First-principles data

Task: estimate the DFT-r2SCAN result for Sr7Ag2Al6F34 (space group C2/m, #12).
Answer: c-axis hole mass mh,c 18 m_0

Q: What does DFT-r2SCAN give for SrZn(CO3)2 (space group R-3, #148)?
A: The mh (∥ ab) is 2.8 m_0 and the c-axis hole mass mh,c is 6.7 m_0.

Task: estimate the r²SCAN+rVV10 result for ordered SnTe0.2Se0.8 (space group I4, #79).
Answer: mh (∥ ab) 0.26 m_0 and c-axis hole mass mh,c 0.50 m_0

Q: What does r²SCAN+rVV10 give for Cs3GeS3 (space group C2/m)?
A: The effective hole mass along a direction tilted 4° from the normal to the a–b plane is 1.4 m_0, the m*h,b is 1.4 m_0 and the hole band mass in a direction inclined at 4° to [100] is 3.5 m_0.